Calculated properties

Formula; Symmetry; Method; Result; measured
GeS₂; P4₂/nmc; r2SCAN+rVV10; "ρ 3.42 g/cm^3; formation energy with respect to competing phases 26 meV/atom; cohesive energy (E_coh) 3.78 eV/atom"; GeS2 (phase not stated): density = 2.94 g/cm³ (287 K), cohesive energy = 3.63 eV per atom (heats of formation)
Ba₂Y₂S₅; P2/m; r²SCAN; "ρ 4.04 g/cm^3; formation energy with respect to competing phases 70 meV/atom; cohesive energy (E_coh) 5.41 eV/atom"; -
orthorhombic TmCoO₃; -; r2SCAN+rVV10; "ρ 9.30 g/cm^3; formation energy with respect to competing phases -27 meV/atom"; -
Ti₃P; Pnma; r²SCAN; "ρ 4.68 g/cm^3; cohesive energy (E_coh) 5.25 eV/atom; D(EF) 0.969 per eV per atom"; Ti3P (P42/n): density = 4.624 g/cm³ (X-ray)